DFT results

| Formula | Space group | Functional | Result |
|---|---|---|---|
| La3Ni2Ge2 | Immm, no. 71 | optPBE-vdW | cell volume (Z = 2) 336.7 Å³ |
| Ta3Ni4 | I4/mmm, no. 139 | r²SCAN | cell volume 191.4 Å³; number of atoms in the cell 14 |
| AsSe2 | R-3m, no. 166 | HSE06+D3(BJ) | volume of the unit cell (hexagonal axes, Z = 6) 386.4 Å³; volume per atom 21.47 Å³ |
| ordered Ta0.5Nb1.5Ga | Amm2, no. 38 | GGA-PBEsol | volume of the conventional unit cell (12 atoms) 200.5 Å³ |
| Sr2Pd2Al | Fdd2, no. 43 | GGA-PBEsol | volume of the conventional unit cell 958.9 Å³; number of atoms in the cell 40 |
| W4CuAl3 | P3m1, no. 156 | HSE | cell volume (Z = 1) 122.0 Å³ |
| PdPt5GeSi5 | Pm, no. 6 | GGA-PBE | unit cell volume (Z = 1) 180.7 Å³; volume per atom 15.06 Å³ |
| HfTaCo4 | F-43m, no. 216 | r²SCAN | unit cell volume 316.6 Å³; number of formula units Z 4 |
| HIO | Pnma, no. 62 | r2SCAN+rVV10 | conventional cell volume (Z = 4) 253.8 Å³ |
| Au5Cd | C2/m, no. 12 | r²SCAN | cell volume V (Z = 2) 214.4 Å³ |
| Sc3Pt2Ag | P4/mmm, no. 123 | GGA-PBEsol | unit cell volume 108.1 Å³; number of atoms in the cell 6; volume per atom 18.02 Å³ |
| CaO | F-43m | OFR2 | unit-cell volume (Z = 4) 139.8 Å³ |
| Sc4SSe5 | C2/m | GGA-PBEsol | volume of the conventional unit cell (20 atoms) 453.1 Å³ |
| ordered AgCl0.5Br0.5 | P4/mmm, no. 123 | GGA-PBE | volume of the unit cell 94.15 Å³; number of atoms in the cell 4 |
| In5GaBAlP8 | Pm, no. 6 | PET-OMAD-S (machine-learned potential) | unit cell volume 353.2 Å³; number of atoms in the cell 16 |
| gray tin (elemental tin) | - | GGA-PBE | cell volume 294.7 Å³; number of atoms in the cell 8 |
| Li3Cr2VO6 | C2/m, no. 12 | r2SCAN+U | cell volume 211.9 Å³; number of atoms in the cell 24; volume per atom 8.830 Å³ |
| Ca2Pt2In | C2/c, no. 15 | r²SCAN | unit cell volume 452.8 Å³; number of formula units Z 4 |
| CaFe2Ni3 | P6/mmm | r²SCAN | cell volume (6 atoms) 85.14 Å³ |
| CsFe2F7 | Pmma, no. 51 | r2SCAN+U | conventional cell volume (20 atoms) 313.6 Å³ |
| WCoGe | P63mc, no. 186 | r²SCAN | volume of the unit cell 81.10 Å³; number of atoms in the cell 6 |
| NaMnF3 (sodium trifluoromanganate) | P1, no. 1 | r²SCAN | unit cell volume 393.9 Å³; number of atoms in the cell 30 |
| Ti3Nb3Ge4 | Amm2 | PET-OMat-S (machine-learned potential) | unit-cell volume 331.3 Å³; number of atoms in the cell 20; volume per atom 16.57 Å³ |
| Sc2Co | I4/mcm | BEEF-vdW | volume of the unit cell 223.9 Å³; number of atoms in the cell 12 |
| CsLi2BS3 | Pnma, no. 62 | HSE06+D3 | unit cell volume (28 atoms) 604.5 Å³; volume per atom 21.59 Å³ |
| La3ZnN | Pnma, no. 62 | r²SCAN | conventional cell volume (20 atoms) 517.0 Å³ |
| In2HfF6 | P-3m1, no. 164 | GGA-PBE | conventional cell volume 223.3 Å³; number of atoms in the cell 9 |
| MoGaO4 | I41md, no. 109 | HSE | volume of the conventional unit cell 252.9 Å³; number of formula units Z 4 |
| Ca3MgTe4 | R-3m | r²SCAN | unit cell volume (hexagonal axes, 24 atoms) 741.1 Å³ |
| hexagonal close-packed elemental ruthenium | - | PET-OMat-S (machine-learned potential) | unit cell volume (2 atoms) 27.54 Å³ |
| RbNi2O4 | R-3m, no. 166 | r2SCAN+U | unit cell volume (hexagonal axes) 554.4 Å³; number of atoms in the cell 42; volume per atom 13.20 Å³ |
| Eu3HgSTe3 | R3m, no. 160 | MACE-MPA-0 (machine-learned potential) | cell volume V (hexagonal axes) 754.2 Å³; number of atoms in the cell 24; volume per atom 31.43 Å³ |